Calculated properties

Calculations on intermetallic BaZnPbGa2 in Imm2 with DFT-PBEsol yield a unit cell volume (Z = 2) of 243.3 Å³ and a volume per atom of 24.33 Å³.